When La3AgGeS7 in P6_3 is calculated with r2SCAN, the V/N is 23.4 Å3/atom.
We ran r²SCAN+U+rVV10 on CsCuFe2Cl8 in C2/m and found that its m*_h,b is 2.7 m_e and its a-axis hole effective mass is 22 m_e.